Calculated properties

Crystal	Symmetry	Case	Theory	Result	experimental value
La2Ru2Al	C2/c	-	HSE06	DOS within ~0.4 eV of EF 0.377 states/eV per atom	-
Li3NbO4	I-43m	-	r2SCAN	powder SHG coefficient 0.55 pm/V; maximum second-order NLO coefficient d for co-polarized fundamental and SH waves 0.75 pm/V; refr. index 1.922; Miller coefficient 0.028 pm/V	-
Ti2GaN	R3m	-	r2SCAN	shear modulus of elasticity 120 GPa; Young's modulus E 291 GPa; Poisson's ratio 0.21; D_calc 5.77 g/cm³; inverse volume compressibility 170 GPa; universal elastic anisotropy index 0.05	Ti2GaN (hexagonal, P63/mmc): density 5.75 g/cm³ (from lattice parameters), bulk modulus 189 GPa (fit to compression data up to about 50 GPa)
MnPd₆In	P4/mmm	-	PBEsol	DOS within ~0.4 eV of EF 0.851 states/eV per atom; spin polarization near EF 7.56 %; largest local spin magnetic moment μ_spin 3.818 μB	-
HgGeTe	P3m1	-	HSE06	theoretical band gap including spin-orbit coupling 0.00 eV	-
Rb₂MnF₅	P4/mmm	on the lattice of Cs2MnF5	PBEsol	net magnetic moment μ 0.50 μB per atom	-
Rb5AgAs2	P63/mmc	-	r2SCAN+rVV10 shifted to the HSE06 gap	static index of refraction (electronic only) 2.46; high-frequency dielectric constant ε∞ 6.04; index of refraction n for 589 nm light 3.14; zero-frequency electronic birefringence Δn(0) 0.455; optical birefringence at 589 nm 1.220; direct absorption onset at α = 1 μm⁻¹ 1.53 eV	-
KCaRhCl₆	P3̄1c	-	r2SCAN+rVV10 shifted to the HSE06 gap	direct absorption onset at α = 1 μm⁻¹ 3.72 eV; theoretical absorption onset energy minus bandgap 0.03 eV; direct absorption onset at α = 10 μm⁻¹ 3.83 eV; α at 589 nm (direct transitions only) 0.00 per μm; ideal solar conversion efficiency of a 0.5 micron thick PV cell without phonon-assisted absorption 0.5 %	-
Zr2PtNi2	P4/mbm	(100) surface, 3.4 Å film	PBEsol+DMFT	maximum long-time d-shell magnetic moment in the paramagnetic phase 0.098 μB; highest instantaneous on-site magnetic moment of the d electrons 1.044 μB; effective mass enhancement 1.127	-
Ti₂Rh₉Sn	P4/mmm	119Sn Mössbauer spectrum	r2SCAN	Sn isomer shift δ (vs. CaSnO₃ or SnO₂) 1.50 mm/s; tin quadrupole splitting Δ -0.25 mm/s; main component Vzz of the EFG tensor at Sn 2.98 ×10²¹ V/m²; η of the EFG at Sn 0.00	-
MgRuSn₄	I4/mcm	-	r2SCAN	Ru 4d contribution to N(EF) in states per eV per Ru atom 0.49; Sn 5s contribution to N(EF) in states per eV per Sn atom 0.076; Sn 5p contribution to N(EF) in states per eV per Sn atom 0.12	-
ZrTe₂	R3̄m	-	r2SCAN+rVV10	unscreened intraband plasma energy 1.84 eV; minimum Drude plasma frequency over polarization directions 0.78 eV; position of the lowest plasmon resonance 0.48 eV; extent of the optically clear region above the plasmon energy 0.24 eV; plasmonic quality factor −ε1/ε2 at 633 nm 0.15; total solar absorptance of an opaque surface 59 %	-
SrAg₂TiS₄	I222	-	r2SCAN+SOC	magnitude of the valence-band spin splitting 0.00 meV; valence-band linear Rashba/Dresselhaus spin-splitting coefficient 0.18 eV Å; magnitude of the conduction-band spin splitting 0.00 meV; conduction band spin splitting parameter αc 0.15 eV Å	-
ZrCl₃Br	Pmn2₁	-	rVV10	frequency of the lowest Γ-point optical mode (negative values denote imaginary frequencies) 35.10 cm^-1	-
K₂CuBi(100) surface	Cmcm	-	r2SCAN	E_vac − E_VBM 1.88 eV	-
Zr2MnRu	Fm-3m	-	r2SCAN	average Bader volume per Zr atom 14.7 Å3; average Bader volume per Mn atom 17.2 Å3; average Bader volume per Ru atom 24.7 Å3	-